We ran AMSET without the carriers' screening of phonons (r2SCAN's bands fitted to HSE06's, with spin-orbit coupling) on HfGeTe4 (Cmc21, orthorhombic) (temperature: 600, bands: hse06, carriers: holes, doping: 19) and found that its p-type carrier mobility at 600 K computed with AMSET is 65 cm² V⁻¹ s⁻¹, its second-best-axis μp at 600 K computed with AMSET is 56 cm² V⁻¹ s⁻¹, its Fröhlich scattering fraction for holes in the impurity-free crystal at 600 K is 93 %, its polar optical phonon scattering rate of holes in the pure crystal at 600 K is 52.0 per ps, its AMSET carrier mobility at a p-type doping level of 10¹⁹ cm⁻³ and T = 600 K is 52 cm² V⁻¹ s⁻¹ and its p-type conductivity at p = 10¹⁹ cm⁻³ and 600 K (AMSET) is 83 S/cm.